{"formula": "Bi₂S₆O₂₁", "sg": "P-1", "xc": "r2SCANh", "cell volume V (Z = 2) [Å³]": 778.9}
{"formula": "Y₅Zn", "sg": "P4/mmm", "xc": "vdW-DF3-opt1", "cell volume V (6 atoms) [Å³]": 166.7}
{"formula": "ZrMo₇", "sg": "P4/mmm", "xc": "EAM (force field)", "cell volume V [Å³]": 129.3, "number of formula units Z": 1}
{"formula": "Ho₂Te₄O₁₁", "sg": "C2/c", "xc": "r2SCAN", "cell volume V (68 atoms) [Å³]": 976.5}
{"formula": "LaTeSe₂O", "sg": "P4/nmm", "xc": "MACE-MPA-0 (machine-learned potential)", "cell volume V (Z = 2) [Å³]": 240.8, "volume per atom [Å³]": 24.08}
{"formula": "Ga₄NPAs₂", "sg": "Pmm2", "xc": "r2SCAN", "cell volume V (8 atoms) [Å³]": 150.8}
{"formula": "Zn₂BeO₃", "sg": "Imm2", "xc": "r2SCAN", "cell volume V (Z = 2) [Å³]": 119.3, "volume per atom [Å³]": 9.940}
{"formula": "PbSn₂Se₂Te", "sg": "P3m1", "xc": "PET-OMat-S (machine-learned potential)", "cell volume V [Å³]": 182.0, "number of atoms in the cell": 6}
{"formula": "MgRh₂Al", "sg": "P4/mmm", "xc": "r2SCAN", "cell volume V [Å³]": 55.61, "number of formula units Z": 1}
{"formula": "Sr₃LaGe₄O₁₂", "sg": "Im-3m", "xc": "r2SCAN", "cell volume V [Å³]": 461.2, "number of formula units Z": 2, "volume per atom [Å³]": 11.53}
{"formula": "OsSi2P4", "sg": "Cmc21", "xc": "r2SCAN", "cell volume V (28 atoms) [Å³]": 459.5, "volume per atom [Å³]": 16.41}
{"formula": "Al₃As₂Sb", "sg": "P3m1", "xc": "PET-OMat-S (machine-learned potential)", "cell volume V [Å³]": 308.2, "number of formula units Z": 2}